## InGaPSb [Pmn21]
PET-OMat-S (machine-learned potential) results
unit-cell volume (8 atoms): 222.1 Å³

## Na$_{2}$ZnSnS$_{4}$ [I-42m]
r²SCAN results
unit-cell volume: 395.8 Å³
number of formula units Z: 2

## Y$_{8}$Al [I4/mmm]
PET-OMat-S (machine-learned potential) results
unit-cell volume: 543.4 Å³
number of atoms in the cell: 18

## ScTiNi2Pd4 [P-4m2]
MACE-MPA-0 (machine-learned potential) results
unit-cell volume: 117.1 Å³
number of formula units Z: 1
volume per atom: 14.64 Å³

## potassium hexafluorotantalate(V) [P4$_{2}$/mcm]
GGA-PBEsol results
unit-cell volume: 271.4 Å³
number of formula units Z: 2

## Zn$_{4}$SbPI$_{2}$ [P2$_{1}$]
r2SCAN+rVV10 results
unit-cell volume (Z = 2): 445.1 Å³

## Fe$_{2}$Au$_{5}$Si [Pbam]
PET-OMat-S (machine-learned potential) results
remark: not the ground state
unit-cell volume (16 atoms): 259.9 Å³

## YZnIn2 [P4/nmm]
r²SCAN results
unit-cell volume: 184.2 Å³
number of atoms in the cell: 8

## Mg$_{4}$Au$_{4}$Al$_{3}$Ga [P-43m]
HSE results
unit-cell volume: 240.0 Å³
number of formula units Z: 1

## IrPb [Cmcm]
PET-OMAD-S (machine-learned potential) results
unit-cell volume (Z = 4): 166.1 Å³
volume per atom: 20.77 Å³

## Rh$_{3}$P$_{3}$I$_{4}$Cl$_{2}$ [Cm]
r2SCAN+D3(BJ) results
unit-cell volume (24 atoms): 579.2 Å³

## cubic double perovskite barium magnesium tungstate
r²SCAN results
unit-cell volume (40 atoms): 534.0 Å³

## BaSrNb$_{2}$O$_{6}$ [Fm-3m]
r²SCAN results
unit-cell volume: 539.3 Å³
number of atoms in the cell: 40

## MgAuInSe$_{2}$ [P2$_{1}$/m]
r2SCAN+rVV10 results
unit-cell volume: 1598 Å³
number of atoms in the cell: 70

## zinc-blende indium monophosphide [F-43m]
TPSS results
unit-cell volume: 210.7 Å³
number of atoms in the cell: 8

## La2AgZn7 [P-4m2]
r²SCAN results
unit-cell volume: 197.4 Å³
number of atoms in the cell: 10
volume per atom: 19.74 Å³

## HfTaNbAu [I4/mmm]
HSE results
unit-cell volume (16 atoms): 297.3 Å³

## WC-type molybdenum mononitride [P-6m2]
LDA results
unit-cell volume (2 atoms): 19.35 Å³
volume per atom: 9.677 Å³

## ZnV$_{7}$O$_{16}$ [P-4]
r2SCAN+U results
unit-cell volume (Z = 1): 325.7 Å³

## InGaSe2 [P-6m2]
PET-OMAD-S+D3(BJ) (machine-learned potential) results
unit-cell volume: 201.2 Å³
number of formula units Z: 2

## Sc$_{4}$AlN$_{5}$ [Immm]
PET-OMAD-S (machine-learned potential) results
unit-cell volume: 212.3 Å³
number of formula units Z: 2

## n = 2 Ruddlesden–Popper Sr$_{3}$Ti$_{2}$O$_{7}$
BEEF-vdW results
unit-cell volume: 319.9 Å³
number of formula units Z: 2
volume per atom: 13.33 Å³

## Mg16GeTe18 [P3]
r2SCAN+rVV10 results
unit-cell volume: 1177 Å³
number of atoms in the cell: 35

## BiIBr2 [Pnma]
r2SCAN+D3 results
unit-cell volume: 610.9 Å³
number of atoms in the cell: 16
volume per atom: 38.18 Å³